Computed values

We ran r2SCAN+rVV10 on Cs2KO(NO2) [I4cm] and found that its unit cell volume is 651.6 Å³, its number of atoms in the cell is 28 and its volume per atom is 23.27 Å³. We ran DFT-PBE on HfZrSe4 [Pc, #7] and found that its cell volume V is 279.9 Å³ and its number of atoms in the cell is 12. We ran PET-OMat-S (machine-learned potential) on tetragonal TaRu and found that its unit cell volume (Z = 1) is 31.98 Å³. We ran DFT-PBEsol on Ti3Mo2 [R-3m, #166] and found that its volume of the conventional unit cell (hexagonal axes, 15 atoms) is 235.7 Å³.